{"formula": "tetragonal Hg2MgSnTe4", "sg": "I-4", "xc": "DFT (r2SCAN)", "unit-cell volume [Å³]": 602.5, "number of atoms in the cell": 16}
{"formula": "hexagonal CaNiZn", "sg": "P-62m", "xc": "DFT (r2SCAN)", "unit-cell volume (9 atoms) [Å³]": 161.6, "volume per atom [Å³]": 17.96}